Simulation summary

rigid-ion Morse (force field) run on ordered Mg0.75Zn0.25O (No. 12) finished: volume of the conventional unit cell = 150.5 Å³, number of atoms in the cell = 16, volume per atom = 9.406 Å³
PET-OMat-S (machine-learned potential) run on Hf3NiGe2 (Pnma) finished: cell volume V (24 atoms) = 428.9 Å³
r²SCAN+U run on UCm3O7 (No. 63) finished: cell volume (44 atoms) = 671.0 Å³
PBEsol run on TiVAs (P4/nmm) finished: volume of the conventional unit cell (Z = 2) = 92.22 Å³, volume per atom = 15.37 Å³
PET-OMAD-S (machine-learned potential) run on NaLiNb2S4 (No. 164) finished: unit cell volume = 131.5 Å³, number of formula units Z = 1, volume per atom = 16.44 Å³
PBEsol run on Hf2NbNi6Ga3 (No. 71) finished: unit cell volume = 319.7 Å³, number of formula units Z = 2, volume per atom = 13.32 Å³
PBEsol run on Ni2AgCuIn2 (No. 156) finished: cell volume V (6 atoms) = 88.86 Å³, volume per atom = 14.81 Å³
SevenNet-l3i5 (machine-learned potential) run on GeSiCSn (No. 156) finished: unit cell volume (Z = 1) = 74.06 Å³